Computed values

[r²SCAN+rVV10] CrVTe4 (C2/m): energy above the convex hull = 64 meV atom⁻¹, crystal binding energy relative to isolated atoms = 3.52 eV per atom, Fermi-level density of states = 0.42 per eV per atom, Sommerfeld parameter γ from the bare DOS at EF = 5.94 mJ/(mol K²), density ρ = 6.55 g/cm³, ΔEf with SOC = -0.401 eV per atom
[r²SCAN] Sc5Co2Sb (I4/mcm, #140): energy above the convex hull = 67 meV atom⁻¹, crystal binding energy relative to isolated atoms = 4.44 eV per atom, Fermi-level density of states = 0.70 per eV per atom, Sommerfeld parameter γ from the bare DOS at EF = 13.28 mJ/(mol K²), density ρ = 4.77 g/cm³, ΔEf with SOC = -0.419 eV per atom
[r²SCAN] Au5InGa (P4/mmm): energy above the convex hull = 49 meV atom⁻¹, crystal binding energy relative to isolated atoms = 3.29 eV per atom, Fermi-level density of states = 0.30 per eV per atom, Sommerfeld parameter γ from the bare DOS at EF = 4.97 mJ/(mol K²), density ρ = 14.89 g/cm³, ΔEf with SOC = -0.094 eV per atom
[r²SCAN+U] Cu2FeO4 (I4_1/amd, #141): energy above the convex hull = 65 meV atom⁻¹, Fermi-level density of states = 0.44 per eV per atom, Sommerfeld parameter γ from the bare DOS at EF = 7.28 mJ/(mol K²), density ρ = 5.32 g/cm³